Computed values

DFT (r2SCAN) predicts that tetragonal CuIrRh2Y4 (P4/mmm) has an electrons per atom (filled shells, Y 4d) of 2.1, a band centre from the Fermi level (filled shells, Y 4d) of -2.51 eV, an electrons per atom (filled shells, Rh 4d) of 8.4, a band centre from the Fermi level (filled shells, Rh 4d) of -2.37 eV, an electrons per atom (filled shells, Ir 5d) of 8.1 and a band centre from the Fermi level (filled shells, Ir 5d) of -2.66 eV.
r2SCAN+rVV10 predicts that monoclinic C13H8O3S (C2/c) has an electrons per atom (filled shells, S 3p) of 1.8 and a band centre from the valence band top (filled shells, S 3p) of -6.88 eV.